| compound | space group | theory | unit cell volume [Å³] | number of atoms in the cell |
|---|---|---|---|---|
| Ir2Ag5 | C2/m | DFT-r2SCAN | 231.2 | 14 |